r2SCAN run on Yb2MgRuO6 in R-3 finished: energy above the convex hull = 75 meV per atom, cohesive energy per atom = 5.55 eV per atom, volumetric mass density = 8.20 g/cm3, ΔEf with SOC = -2.652 eV per atom
r²SCAN+rVV10 run on Cu2Br3Cl in C2/m finished: electron effective mass m* = 2.30 mₑ
r²SCANh run on Sr3Cu2O4Cl2 in I4/mmm finished: magnetic moment per atom = 0.0 μB per atom
r2SCAN run on Ir2FeAl in Fm-3m finished: Bader volume averaged over Ir sites = 20.3 Å^3, Bader volume averaged over Fe sites = 9.1 Å^3, Bader volume averaged over Al sites = 4.4 Å^3
r2SCAN run on Mg2VO3(PO4) in Cm (remark: signs depend on the cell's orientation) finished: electronic part of the linear electro-optic coefficient r11 = -2.83 pm/V, electronic part of the linear electro-optic coefficient r13 = 1.06 pm/V, electronic part of the linear electro-optic coefficient r51 = 1.11 pm/V, electronic part of the linear electro-optic coefficient r31 = -0.20 pm/V, electronic part of the linear electro-optic coefficient r33 = 1.28 pm/V, electronic part of the linear electro-optic coefficient r21 = -0.11 pm/V
r2SCAN run on Cu(BF4)F in C2/c finished: stiffness coefficient c11 = 31.0 GPa, stiffness coefficient c12 = 15.9 GPa, stiffness coefficient c13 = 18.7 GPa, stiffness coefficient c22 = 29.8 GPa, stiffness coefficient c23 = 9.1 GPa, stiffness coefficient c33 = 83.5 GPa
r²SCAN+U+rVV10 run on K2Mn3Br2Cl6 in R-3m finished: electron effective mass m* = 2.70 mₑ
r²SCAN+rVV10 run on a-Si-H (21 at.% H, balance Si, ρ = 2.191 g/cm³) (remark: a learned potential made the glass; this method failed its lab check; its conductivities tend to be low) finished: κAF(300 K) = 0.623 W m⁻¹ K⁻¹, α(300 K) = 0.360 mm²/s
r2SCAN run on BaSr2CaRh in P4/mmm finished: wavelength at the reflectance minimum = 630 nm, reflectance at the local minimum of the reflection spectrum = 46 %
HSE06 run on Mn6GePo4 in I4/mmm finished: theoretical band gap Eg = 1.1 eV
r²SCAN+rVV10 run on Sr4TeSe3 in P2/c, at a temperature of 300 K finished: frequency at 50% cumulative lattice thermal conductivity = 53 1/cm, frequency at 90% cumulative lattice thermal conductivity = 99 1/cm
r²SCAN+rVV10 with HSE06 band edges run on BaMg5Bi4 in P-3m1, O on Bi's site, site 2d at 1/3 2/3 0.4, in the growth that favours it most finished: formation energy with the Fermi level at midgap = 2.22 eV
r²SCAN+rVV10 with HSE06 band edges run on P-3m1 MgI2(01-11) on P21/c Ba2TiO4(001) finished: valence band offset of MgI2 with respect to Ba2TiO4 = 1.15 eV, conduction band offset of MgI2 with respect to Ba2TiO4 = -0.476 eV
r²SCAN shifted to the HSE06 gap run on Ge3As4 in P-43m finished: direct contribution to the absorption coefficient at 589 nm = 37 per μm, maximum theoretical PV efficiency for a 0.5-micrometer-thick absorber (direct absorption only) = 15.9 %
r2SCAN run on YScAg2 in Fm-3m finished: volume per atom = 22 Å³ per atom
r2SCAN run on GdScO3 in P6_3/mmc finished: per-atom electron population of the occupied O(2p) states = 4.9, occupied O 2p band center relative to the valence band maximum = -2.01 eV
HSE06 run on NaLi2MoF6 in R-3, [0001] axis strained uniaxially by -3% finished: ⟨ε⊥⟩ = 1.039 %
r2SCAN run on MgAg2Au in F-43m finished: Ag 4d contribution to N(EF) in states per eV per Ag atom = 0.035, Au 5d contribution to N(EF) in states per eV per Au atom = 0.051
r2SCAN run on Sc3Si5/Si(100) finished: interfacial energy per unit area (γ_int) = 0.93 J m⁻²
HSE06 run on Na3Sc2InO6 in C2/m finished: theoretical band gap Eg = 5.2 eV
r²SCAN+U run on FeScIrO6 in P-31c finished: mh* (ab plane) = 2.7 mₑ, hole eff. mass (c direction) = 2.6 mₑ
r²SCAN+rVV10 run on C6H8O4 in P-1 finished: ΔHf = -0.5 eV per atom
r²SCAN + SOC run on BiCuOTe in P4/nmm, valence-band holes (remark: The undoped crystal's own electrons and holes change the coefficient by 10 μV/K or more up to 10²⁰ per cm³ at 300 K, up to 10²⁰ at 600 K and up to 10²¹ at 900 K, and the second set's often at heavier doping and lower temperature too. Those values, of which some even have their sign reversed, hang on the overlap, and on giving electrons and holes the same relaxation time. r2SCAN can close a real gap. HSE06 gives these bands a gap of 0.20 eV) finished: (PF/τ)_max (300 K, abs(S) ≥ 100 μV/K) = 25 ×10¹⁰ W/(m K² s)
r²SCAN+rVV10 run on YSn3Se6 in P2_1/m finished: Fermi-level DOS including spin-orbit effects = 0.28 per eV per atom